Calculations on ordered Mg0.5Zn0.5Al (#119) with r²SCAN yield an optical dielectric constant (real part, 633 nm) of -41 and an imaginary part of the relative permittivity at 633 nm of 37.
With r²SCAN, we obtain for Sc2RuRh (#225) an optical dielectric constant (real part, 633 nm) of -3.0 and an imaginary part of the relative permittivity at 633 nm of 11.
With r2SCAN+rVV10, we obtain for La2MgSb4 (#115) an optical dielectric constant (real part, 633 nm) of 8.7 and an imaginary part of the relative permittivity at 633 nm of 9.4.
With r²SCAN, we obtain for La2Rh4AlSi3 (#115) an optical dielectric constant (real part, 633 nm) of -1.8 and an imaginary part of the relative permittivity at 633 nm of 14.
Calculations on Ca3YAg4 (P4/mmm) with r²SCAN yield an optical dielectric constant (real part, 633 nm) of -5.8 and an imaginary part of the relative permittivity at 633 nm of 8.1.
With r2SCAN+rVV10, we obtain for Sc4C2F3 (P-3m1) an optical dielectric constant (real part, 633 nm) of 7.0 and an imaginary part of the relative permittivity at 633 nm of 1.2.
With r2SCAN+rVV10, we obtain for CaYbPBr (#160) an optical dielectric constant (real part, 633 nm) of 5.7 and an imaginary part of the relative permittivity at 633 nm of 1.5.
With r²SCAN, we obtain for SrIr2Zn5 (Immm) an optical dielectric constant (real part, 633 nm) of -5.5 and an imaginary part of the relative permittivity at 633 nm of 18.
Calculations on Fe2IrSi (#99) with r²SCAN yield an optical dielectric constant (real part, 633 nm) of -3.8 and an imaginary part of the relative permittivity at 633 nm of 27.
Calculations on Ni2Cu2Zn7 (Imm2) with r²SCAN yield an optical dielectric constant (real part, 633 nm) of -12 and an imaginary part of the relative permittivity at 633 nm of 17.
With r²SCAN, we obtain for YNiZn (#62) an optical dielectric constant (real part, 633 nm) of -3.9 and an imaginary part of the relative permittivity at 633 nm of 20.
Calculations on CaIrPtGa2 (#129) with r²SCAN yield an optical dielectric constant (real part, 633 nm) of -4.5 and an imaginary part of the relative permittivity at 633 nm of 22.
Calculations on Ca6Pd5Cu (#71) with r²SCAN yield an optical dielectric constant (real part, 633 nm) of -12 and an imaginary part of the relative permittivity at 633 nm of 7.6.
With r²SCAN, we obtain for Sr2Pt3InSi4 (#115) an optical dielectric constant (real part, 633 nm) of -4.9 and an imaginary part of the relative permittivity at 633 nm of 11.
Calculations on YMg14Al (#38) with r²SCAN yield an optical dielectric constant (real part, 633 nm) of -26 and an imaginary part of the relative permittivity at 633 nm of 15.
With r²SCAN, we obtain for La2Ni2Ge3 (#63) an optical dielectric constant (real part, 633 nm) of 4.5 and an imaginary part of the relative permittivity at 633 nm of 20.